{"compound": "monoclinic Cu2ZnGeTe2S2", "space_group": "C2, No. 5", "method": "DFT-HSE06", "computed band gap [eV]": 1.02}
{"compound": "rhombohedral Ti4C3", "space_group": "R3m, No. 160", "method": "DFT-PBEsol", "remark": "doubtful", "resistivity from phonons at 300 K (in the basal plane) [μΩ cm]": 66.11, "resistivity from phonons at 300 K (along c) [μΩ cm]": 477.3, "electron-phonon coupling constant λ": 1.212, "electrons' mean free path at 300 K [nm]": 7.152}